First-principles data

rMS-RPBEl gives lanthanum lithium fluoride (LaLi₅F₈) (space group I4̄m2) a volume of the conventional unit cell of 325.8 Å³ and a number of formula units Z of 2.
MACE-MPA-0 (machine-learned potential) predicts that zinc-blende Si₀.₅Sn₀.₅ has a volume of the conventional unit cell (8 atoms) of 218.3 Å³.
HSE06 hybrid DFT gives the Zr-Fe-In compound Zr₂FeIn (space group P4/mmm) (remark: doubtful: it relaxed to a cell whose proportions differ from the given one's by over 8%) a volume of the conventional unit cell of 79.21 Å³, a number of atoms in the cell of 4 and a volume per atom of 19.80 Å³.
r²SCAN+rVV10 gives Bi₃SbTe₆ (space group P2₁/m) a volume of the conventional unit cell (20 atoms) of 711.8 Å³.
revPBE+D3(BJ) predicts that indium gallium arsenide (InGa₄As₅) (space group I4̄m2) has a volume of the conventional unit cell of 473.5 Å³ and a number of formula units Z of 2.
DFT (PBEsol) predicts that the Cs-Au-Bi compound Cs₂AuBi (space group Cmcm) has a volume of the conventional unit cell of 678.0 Å³ and a number of formula units Z of 4.
DFT (PBEsol) gives La₄Ru₄Si₃Ge (space group I4mm) a volume of the conventional unit cell of 502.5 Å³, a number of formula units Z of 2 and a volume per atom of 20.94 Å³.
r2SCAN meta-GGA gives beryllium zinc phosphide (Be₂Zn₂P₃) (space group R3̄m) a volume of the conventional unit cell (hexagonal axes) of 337.9 Å³ and a number of atoms in the cell of 21.
PET-OMat-S (machine-learned potential) gives Co2AlFe (space group P4/mmm) a volume of the conventional unit cell (4 atoms) of 46.19 Å³.
DFT (PBEsol) gives the Co-Au-Ag-In compound CoAuAgIn (space group I4̄m2) a volume of the conventional unit cell of 128.3 Å³ and a number of formula units Z of 2.
PET-OMat-S (machine-learned potential) predicts that sodium cyanide phase III has a volume of the conventional unit cell (Z = 2) of 99.93 Å³.
r2SCAN meta-GGA predicts that Ag2Cd2In2TeSe5 (space group P1) has a volume of the conventional unit cell of 352.1 Å³, a number of atoms in the cell of 12 and a volume per atom of 29.34 Å³.
HSE06 hybrid DFT gives the Li-Pt-Sn compound Li₂PtSn (space group F4̄3m) a volume of the conventional unit cell (Z = 4) of 249.5 Å³.
DFT (PBEsol) predicts that the Hf-Mn-V-Pt compound Hf₂MnVPt₄ (space group Cmmm) (remark: doubtful) has a volume of the conventional unit cell of 249.0 Å³ and a number of formula units Z of 2.
r2SCAN meta-GGA gives Ra2PbO4 (space group I4/mmm) a volume of the conventional unit cell of 262.2 Å³, a number of atoms in the cell of 14 and a volume per atom of 18.73 Å³.
r²SCAN+rVV10 predicts that sodium vanadium hydride (Na₃VH₆) (space group P2₁/c) has a volume of the conventional unit cell of 231.2 Å³ and a number of atoms in the cell of 20.
MACE-MPA-0 (machine-learned potential) predicts that HfZrIr₂Co₂Pb₂ (space group P4̄m2) has a volume of the conventional unit cell of 138.2 Å³ and a number of formula units Z of 1.
PET-MAD-S 1.6 (machine-learned potential) gives Al₃PAsSb (space group P3m1) a volume of the conventional unit cell of 289.7 Å³ and a number of atoms in the cell of 12.
MACE-MPA-0+D3(BJ) (machine-learned potential) predicts that potassium iron oxide (KFeO₃) (space group R3) has a volume of the conventional unit cell (hexagonal axes, Z = 6) of 428.2 Å³.
TM predicts that MgPt2Ga (space group P4/mmm) has a volume of the conventional unit cell (4 atoms) of 58.91 Å³.
MACE-MPA-0 (machine-learned potential) predicts that scandium aluminum gallium nitride (Sc₃AlGa₂N₆) (space group C2/m) has a volume of the conventional unit cell of 257.2 Å³ and a number of formula units Z of 2.
OFR2 gives the Ti-Nb-Pt-Al compound TiNbPtAl₃ (space group Amm2) a volume of the conventional unit cell of 184.9 Å³ and a number of atoms in the cell of 12.
r2SCAN meta-GGA gives KZr2(AsO4)3 (space group R-3c) a volume of the conventional unit cell (hexagonal axes, 108 atoms) of 1770 Å³.
EAM (force field) gives the Au-Ag compound AuAg₂ (space group C2/m) a volume of the conventional unit cell (12 atoms) of 203.5 Å³ and a volume per atom of 16.96 Å³.